Calculated properties

Calculations on VIr2Zn (P4/mmm) with GGA-PBEsol yield a unit cell volume (Z = 1) of 53.99 Å³.
With r2SCAN+rVV10, we obtain for the sodium silver chloride Na$_4$AgCl$_5$ (Immm, no. 71) a volume of the conventional unit cell of 428.0 Å³, a number of atoms in the cell of 20 and a volume per atom of 21.40 Å³.
With HSE, we obtain for the chromium zinc nitride Cr$_2$ZnN (P6$_3$/mmc, no. 194) a unit-cell volume (Z = 2) of 84.78 Å³.
With HSE, we obtain for CsCu2I3 (Cmcm) a unit cell volume of 915.6 Å³, a number of atoms in the cell of 24 and a volume per atom of 38.15 Å³.
With r²SCAN, we obtain for ScB$_3$C$_3$ (P-62m, no. 189) a unit-cell volume of 71.89 Å³ and a number of formula units Z of 1.
Calculations on the lithium bismuth selenide LiBiSe$_2$ (P4mm, no. 99) with MACE-MPA-0+D3(BJ) (machine-learned potential) yield a cell volume V (4 atoms) of 97.08 Å³.
Calculations on the strontium nickel arsenide SrNi$_3$As$_3$ (Pm-3, no. 200) with r²SCAN yield a cell volume V of 262.4 Å³ and a number of atoms in the cell of 14.
With GGA-PBEsol, we obtain for cubic Na$_2$S a volume of the conventional unit cell (12 atoms) of 273.4 Å³ and a volume per atom of 22.79 Å³.
With rev-vdW-DF2, we obtain for NbSn$_2$SSe$_5$ (P3m1, no. 156) a cell volume (9 atoms) of 217.2 Å³ and a volume per atom of 24.13 Å³.
Calculations on Ag3BiSe4 (C2/m) with GGA-PBEsol yield a cell volume V of 355.2 Å³ and a number of formula units Z of 2.
With GGA-PBEsol, we obtain for the calcium gold germanide Ca$_5$Au$_4$Ge (P4/mmm, no. 123) a volume of the conventional unit cell (10 atoms) of 227.6 Å³.
With rSCAN, we obtain for ZrSnO4 (I-4m2) a volume of the conventional unit cell of 168.9 Å³, a number of formula units Z of 2 and a volume per atom of 14.07 Å³.